{"compound": "rhombohedral Al8AsP3Sb4", "space_group": "R3m", "method": "CHGNet 0.3.0 (machine-learned potential)", "cell volume V (hexagonal axes) [Å³]": 1196, "number of formula units Z": 3}
{"compound": "orthorhombic MgPb", "space_group": "Pmma", "method": "DFT (PBE)", "cell volume V (4 atoms) [Å³]": 108.0}